* Al$_3$Pt$_4$Ca$_2$Si in P-4m2, tetragonal: r²SCAN resistivity times mean free path along worst axis 32.2 ×10⁻¹⁶ Ω m²
* Zn$_3$Ag$_2$ in Immm, orthorhombic: r²SCAN resistivity times mean free path along worst axis 10.8 ×10⁻¹⁶ Ω m²
* CuZr$_2$Sc in I4/mmm, tetragonal: r²SCAN resistivity times mean free path along worst axis 18.5 ×10⁻¹⁶ Ω m², spin polarisation of current 0.0 %
* LaPt2B2C in I4/mmm: r²SCAN resistivity times mean free path along worst axis 14.0 ×10⁻¹⁶ Ω m²
* ZnMgSr$_3$ in Cmcm, orthorhombic: r²SCAN resistivity times mean free path along worst axis 28.1 ×10⁻¹⁶ Ω m²
* YNiIn in Pnma: r²SCAN resistivity times mean free path along worst axis 25.0 ×10⁻¹⁶ Ω m²
* ZrHf$_4$C$_4$ in I4/m, tetragonal: r²SCAN resistivity times mean free path along worst axis 24.2 ×10⁻¹⁶ Ω m²
* AlCu$_4$ in I4/m, tetragonal: r²SCAN resistivity times mean free path along worst axis 7.67 ×10⁻¹⁶ Ω m²